AuPd2In2 (I4mm) / HSE06 / unit cell volume (10 atoms) 186.3 Å³ / volume per atom 18.63 Å³
KNaBiNbO₆ (No. 47) / PBE / unit cell volume 138.0 Å³ / number of formula units Z 1 / volume per atom 13.80 Å³
Hf₆NO (No. 148) / PBEsol / unit cell volume (hexagonal axes) 404.6 Å³ / number of formula units Z 3 / volume per atom 16.86 Å³
Li9Fe5O14 (P-1) / r2SCAN+U / unit cell volume 236.0 Å³ / number of atoms in the cell 28
Bi(OH)F2 (P1) / r2SCAN+rVV10 / unit cell volume (20 atoms) 242.6 Å³
W3NbGeSi7 (I4mm) / PET-OMAD-S (machine-learned potential) / unit cell volume 331.3 Å³ / number of atoms in the cell 24
ordered CdSe₀.₂₅S₀.₂₅Te₀.₅ (No. 6) / PET-MAD-S 1.6 (machine-learned potential) / unit cell volume (8 atoms) 248.1 Å³
W2ReS6 (Cm) / PBE+D3(BJ) / unit cell volume 307.6 Å³ / number of formula units Z 2
LaErSeS2 (Pnma) / PBE / unit cell volume 602.2 Å³ / number of formula units Z 4
Pb₂ZrO₂Se₂ (No. 139) / HSE06 / unit cell volume 285.6 Å³ / number of formula units Z 2
Rb₄CdNp₃O₁₂ (rubidium cadmium neptunium oxide) (No. 229) / r2SCAN / unit cell volume (Z = 2) 632.4 Å³
intermetallic Pb₂Bi (No. 194) / PET-OMAD-S (machine-learned potential) / unit cell volume (Z = 2) 182.6 Å³
15R-ZnS (R3m) / PET-OMat-S (machine-learned potential) / unit cell volume (hexagonal axes, Z = 15) 606.5 Å³
KLi₆SbO₆ (No. 166) / r2SCAN / unit cell volume (hexagonal axes, Z = 3) 418.7 Å³ / volume per atom 9.970 Å³
Rb₂PdNiH₆ (rubidium palladium nickel hydride) (No. 164) / HSE06 / unit cell volume 153.2 Å³ / number of formula units Z 1
ScSe₂ (scandium selenide) (No. 12) / PET-OMat-S (machine-learned potential) / unit cell volume (Z = 4) 298.4 Å³
TmCu2Si2 (I4/mmm) / r2SCAN / unit cell volume 151.9 Å³ / number of formula units Z 2
Hf2Zr3N5 (I4/mmm) / PBEsol / unit cell volume 232.7 Å³ / number of formula units Z 2 / volume per atom 11.64 Å³
Mg3Y3PtCuAl (P-6) / BEEF-vdW / unit cell volume (9 atoms) 201.3 Å³
AgCu2Al (F-43m) / LDA / unit cell volume (Z = 4) 209.2 Å³
PdNi2AuIn6 (Pm) / PET-OMat-S (machine-learned potential) / unit cell volume 201.1 Å³ / number of formula units Z 1 / volume per atom 20.11 Å³
Zr₂GaBi₂Sb (zirconium gallium bismuth antimonide) (No. 115) / r2SCAN / unit cell volume 142.3 Å³ / number of formula units Z 1 / volume per atom 23.72 Å³
Mo5Co3Pt2 (P4/mmm) / PBE / unit cell volume 139.2 Å³ / number of atoms in the cell 10
MgSe (magnesium selenide) (No. 10) / r2SCAN+rVV10 / unit cell volume (Z = 4) 181.3 Å³ / volume per atom 22.66 Å³
HgMg₂SeTe₂ (No. 44) / PET-MAD-S 1.6+D3(BJ) (machine-learned potential) / unit cell volume 377.3 Å³ / number of formula units Z 2
BaSrLuAsO6 (F-43m) / BLYP / unit cell volume 556.6 Å³ / number of atoms in the cell 40
intermetallic LiGa₂ (No. 194) / r2SCAN / unit cell volume (Z = 2) 102.2 Å³
NiSe (Fm-3m) / BLYP / unit cell volume (Z = 4) 133.7 Å³
Ca₆S₅Se (No. 12) / r2SCAN / unit cell volume 566.2 Å³ / number of formula units Z 2
ordered TiI₁.₅Br₁.₅ (No. 6) / PBE+D3(BJ) / unit cell volume 247.3 Å³ / number of atoms in the cell 8
RuB2 (Pmmn) / r2SCAN / unit cell volume (6 atoms) 53.88 Å³
BaIn₂O₄ (barium indium oxide) (No. 227) / MACE-MPA-0 (machine-learned potential) / unit cell volume (56 atoms) 949.8 Å³